crystal; symmetry; system; method; remark; magnetization M [μ_B/atom]
orthorhombic FeIrNiV; Pmmm, no. 47; under biaxial strain of +1% in the (001) plane, other dimensions fixed; r2SCAN; doubtful; 0.44